Calculated properties

Calculations on ZnCNi3 [Pm-3m] with DFT (PBEsol) yield a cell volume of 51.58 Å³, a number of formula units Z of 1 and a volume per atom of 10.32 Å³.